We ran r²SCAN on K3(N3)2Cl in P4/mmm and found that its conventional cell volume is 193.5 Å³, its number of atoms in the cell is 10 and its volume per atom is 19.35 Å³. When ZrRu<sub>2</sub>Si<sub>2</sub> in I4/mmm is calculated with r²SCAN, the unit cell volume (Z = 2) is 155.1 Å³. When SrAg<sub>2</sub>P<sub>2</sub> in I4/mmm is calculated with DFT-LDA, the cell volume is 188.0 Å³, the number of atoms in the cell is 10 and the volume per atom is 18.80 Å³. We ran MACE-MPA-0 (machine-learned potential) on ordered AlSb<sub>0.25</sub>As<sub>0.75</sub> in P-43m and found that its conventional cell volume (8 atoms) is 197.8 Å³. We ran r²SCAN on YTiRuSi<sub>2</sub> in I-4m2 and found that its unit cell volume is 171.4 Å³ and its number of formula units Z is 2. When Ag2HfIrO5 in P1, #1 is calculated with r²SCAN, the cell volume is 928.1 Å³ and the number of atoms in the cell is 72. When titanium silicocarbide in P6<sub>3</sub>/mmc is calculated with optB86b-vdW, the cell volume V (12 atoms) is 143.3 Å³. When LiSr<sub>2</sub>AsO in P4/mmm is calculated with SevenNet-0+D3(BJ) (machine-learned potential), the volume of the unit cell (5 atoms) is 104.0 Å³ and the volume per atom is 20.79 Å³.